Calculated properties

[r²SCAN+rVV10] MnS·H2O in #59: conventional cell volume (Z = 2) = 124.3 Å³, volume per atom = 12.43 Å³
[r²SCAN+rVV10] 2H-MoTe2 in #194: unit cell volume = 154.7 Å³, number of atoms in the cell = 6
[mBEEF] Ti3MoGa2 in P4/mmm: unit cell volume (6 atoms) = 94.00 Å³
[vdW-DF-cx] Pb5S3Te2 in #166: cell volume V (hexagonal axes) = 882.9 Å³, number of formula units Z = 3, volume per atom = 29.43 Å³